Calculated properties

According to PBE+U, As1 Co1 Mn1 O5 (space group C2/c, No. 15) has a formation enthalpy of -1.62 eV/atom.

According to DFT (r2SCAN), Li7 N1 O2 (space group P6_3/mmc, No. 194) has a density of 1.91 g/cm^3, a signed distance to the hull of all other phases (positive above) of 29 meV per atom and a cohesive energy E_c of 3.49 eV/atom.

At the DFT (r2SCAN) level, LaCo2Se2 (space group I4/mmm) shows a maximum local moment m_max of 1.24 Bohr magnetons, a magnetization of 0.00 T, an absolute spin polarisation at the Fermi level of 0.0 % and an E(lowest non-FM order) − E(FM) of -19 meV per magnetic atom.

According to DFT (r2SCAN), Nb1 Se1 (space group Pm-3m, No. 221) has a density of 6.702 g/cm^3, a mean nearest-neighbour distance of 2.518 Å, a unit cell dimension a of 5.036 Å and an average of the 4 shortest interatomic distances from the Se site of 2.518 Å.

At the r2SCAN, from the Fermi surface level, ThGeSb (space group P4/nmm) shows a direction-averaged plasma frequency of 4.48 eV.

According to the Bethe-Salpeter equation (on r2SCAN's bands), LiCoO2 (space group Fd-3m) has a BSE binding energy of the lowest singlet exciton of 1.365 eV, an energy of the first bright exciton relative to the lowest singlet exciton of 950 meV and a singlet–triplet exchange splitting of the lowest exciton of 670.4 meV.

According to DFT (r2SCAN), F3 Mo1 Na3 O3 (space group R3, No. 146) has a density of 3.42 g/cm^3, a signed distance to the hull of all other phases (positive above) of -22 meV per atom and a cohesive energy E_c of 4.64 eV/atom.

At the r2SCAN+D4 level, I1 La1 Te1 (space group P2_1/c, No. 14) shows a density of 5.49 g/cm^3 and a signed distance to the hull of all other phases (positive above) of 28 meV per atom.

According to GLLB-SC, CdS (space group P63mc) has a hole effective mass m_h* harmonically averaged over directions of 0.413 m0. Experiment gives CdS (wurtzite, zincblende) a hole mass of 0.8 m_e (300 K).

According to DFT (r2SCAN), As1 Li1 Zn1 (space group Pnma, No. 62) has a formation enthalpy of -0.58 eV/atom.

According to GW (G0W0@PBE), cooperite (PtS) (P = 3 GPa) has a calculated smallest valence-to-conduction band gap at the same k-point of 1.231 eV. When PtS (P42/mmc) at ambient pressure is measured, the band gap is 0.64 eV (thermal gap).

At the DFT (PBE) level, I (space group Immm) shows a density of 4.11 g/cm^3, a signed distance to the hull of all other phases (positive above) of 74 meV per atom, a cohesive energy E_c of 1.24 eV/atom and a N(E_F) of 0.65 per eV per atom. When I (orthorhombic, Cmce) is measured, the cohesive energy is 1.105 eV per atom (atomisation enthalpy at 298 K). When I2 (rhombic, Cmce) is measured, the density is 4.93 g/cm³.

At the DFT (LDA) level, LuCo3B2 (space group P6/mmm) shows an electronic DOS in a window of about ±0.4 eV centered on the Fermi energy of 0.617 states/eV per atom.

At the r2SCAN+U level, Co1 K1 O3 Rb1 (space group P2_1/m, No. 11) shows a density of 3.40 g/cm^3 and a signed distance to the hull of all other phases (positive above) of 0 meV per atom.

According to DFT (PBE), Ca1 O6 Sr1 Zr2 (space group P4/mmm, No. 123) (remark: doubtful: it includes the strain energy of another functional's geometry) has a formation enthalpy of -3.26 eV/atom.

According to DFT (r2SCAN), Zr4Ti3Cu6 (space group R-3m) has a density of 7.13 g/cm^3, a cohesive energy E_c of 4.75 eV/atom and a N(E_F) of 0.758 per eV per atom.